{"formula": "CuKS", "sg": "No. 62", "case": "H interstitial (H_i)", "xc": "r2SCAN+rVV10 with HSE06 band edges", "transition level ε(+/0) measured from the VBM [eV]": 0.85, "donor ionization energy (+/0) [eV]": 2.09, "acceptor ionization energy (0/-) [eV]": 1.81, "transition level ε(0/-) measured down from the CBM [eV]": 1.13}
{"formula": "alpha-As2Te3", "sg": "C2/m", "case": "interstitial As", "xc": "r2SCAN+rVV10 with HSE06 band edges", "remark": "further charges may be stable; From another starting structure this defect rearranged the whole cell, so a lower form exists, its energies are upper limits, and its levels may be wrong", "transition level ε(3+/+) measured from the VBM [eV]": 0.44, "transition level ε(3+/+) measured down from the CBM [eV]": 0.32}
{"formula": "beta-GeSe2", "sg": "P21/c", "case": "Br on Se's site, site 4e at 0.23 0.12 0.9", "xc": "r2SCAN+rVV10 with HSE06 band edges", "transition level ε(+/0) measured from the VBM [eV]": 1.29, "donor ionization energy (+/0) [eV]": 1.15, "acceptor ionization energy (0/-) [eV]": 1.38, "transition level ε(0/-) measured down from the CBM [eV]": 1.06}
{"formula": "HgIn4As4Se", "sg": "R3m", "case": "Sn on In's site, site 3a at 0 0 0.4", "xc": "r2SCAN+rVV10 with HSE06 band edges", "remark": "Its formation energy is below zero at every Fermi level, so either the crystal takes up this defect in bulk, or a competing phase that would limit it isn't listed", "transition level ε(+/0) measured from the VBM [eV]": 0.30, "donor ionization energy (+/0) [eV]": 0.00}
{"formula": "corundum (alumina)", "case": "Cl–Zn complex (Cl_O–Zn_Al)", "xc": "HSE06 hybrid DFT", "transition level ε(2+/+) measured from the VBM [eV]": 0.53, "transition level ε(2+/+) measured down from the CBM [eV]": 7.58, "transition level ε(+/0) measured from the VBM [eV]": 0.79, "donor ionization energy (+/0) [eV]": 7.32}
{"formula": "Mg2Ge3O8", "sg": "No. 12", "case": "Ge self-interstitial (Ge_i)", "xc": "HSE06 hybrid DFT", "transition level ε(4+/2+) measured from the VBM [eV]": 2.90, "transition level ε(4+/2+) measured down from the CBM [eV]": 2.42, "transition level ε(-/2-) measured from the VBM [eV]": 4.48, "transition level ε(-/2-) measured down from the CBM [eV]": 0.83}
{"formula": "β-sodium borohydride", "sg": "No. 137", "case": "Si-for-B substitution (Si_B)", "xc": "HSE06 hybrid DFT", "remark": "further charges may be stable", "transition level ε(+/-) measured from the VBM [eV]": 5.19, "transition level ε(+/-) measured down from the CBM [eV]": 2.43}
{"formula": "monoclinic strontium aluminate", "case": "Al self-interstitial (Al_i)", "xc": "r2SCAN with HSE06 band edges", "remark": "further charges may be stable", "transition level ε(3+/+) measured from the VBM [eV]": 3.96, "transition level ε(3+/+) measured down from the CBM [eV]": 1.99}
{"formula": "Li4TaNb3O12", "sg": "R3", "case": "Li on Ta's site", "xc": "HSE06 hybrid DFT", "remark": "further charges may be stable", "transition level ε(+/0) measured from the VBM [eV]": 1.79, "donor ionization energy (+/0) [eV]": 3.33, "transition level ε(0/4-) measured from the VBM [eV]": 2.16, "transition level ε(0/4-) measured down from the CBM [eV]": 2.95}
{"formula": "HfScCuS4", "sg": "No. 74", "case": "Sc-on-Cu antisite (Sc_Cu)", "xc": "r2SCAN with HSE06 band edges", "remark": "further charges may be stable", "transition level ε(2+/+) measured from the VBM [eV]": 0.87, "transition level ε(2+/+) measured down from the CBM [eV]": 0.03, "transition level ε(+/0) measured from the VBM [eV]": 0.89, "donor ionization energy (+/0) [eV]": 0.01}
{"formula": "LaAs2P3", "sg": "P21/m", "case": "Ge on P's site, site 4f at 0.38 0.59 0.02", "xc": "HSE06 hybrid DFT", "acceptor ionization energy (0/-) [eV]": 0.02, "transition level ε(0/-) measured down from the CBM [eV]": 0.07}
{"formula": "BiCu3S3", "sg": "P212121", "case": "Pb on Bi's site", "xc": "r2SCAN with HSE06 band edges", "acceptor ionization energy (0/-) [eV]": 0.07, "transition level ε(0/-) measured down from the CBM [eV]": 1.64}
{"formula": "YSr2SbO6", "sg": "No. 14", "case": "Sb vacancy defect (Vac_Sb)", "xc": "DD-RSH-CAM", "remark": "further charges may be stable", "transition level ε(3+/2+) measured from the VBM [eV]": 2.05, "transition level ε(3+/2+) measured down from the CBM [eV]": 5.27, "transition level ε(2+/+) measured from the VBM [eV]": 2.88, "transition level ε(2+/+) measured down from the CBM [eV]": 4.45, "transition level ε(+/-) measured from the VBM [eV]": 2.99, "transition level ε(+/-) measured down from the CBM [eV]": 4.34}
{"formula": "calcium hafnium sulfide (CaHfS3)", "sg": "No. 62", "case": "Cl-for-S substitution (Cl_S), 4c position, (x, y, z) = (0.47, 0.25, 0.62)", "xc": "HSE06 hybrid DFT", "transition level ε(+/0) measured from the VBM [eV]": 2.34, "donor ionization energy (+/0) [eV]": 0.00}
{"formula": "monoclinic bismuth scandate", "case": "H interstitial (H_i)", "xc": "DD-RSH-CAM", "transition level ε(+/-) measured from the VBM [eV]": 3.94, "transition level ε(+/-) measured down from the CBM [eV]": 0.55}
{"formula": "SnZnBaS4", "sg": "No. 43", "case": "Ni-for-Sn substitution (Ni_Sn), 16b (0.07, 0.38, 0.29)", "xc": "HSE06 hybrid DFT", "remark": "further charges may be stable", "transition level ε(2+/0) measured from the VBM [eV]": 0.34, "transition level ε(2+/0) measured down from the CBM [eV]": 3.07, "acceptor ionization energy (0/-) [eV]": 0.96, "transition level ε(0/-) measured down from the CBM [eV]": 2.46, "transition level ε(-/2-) measured from the VBM [eV]": 2.03, "transition level ε(-/2-) measured down from the CBM [eV]": 1.38}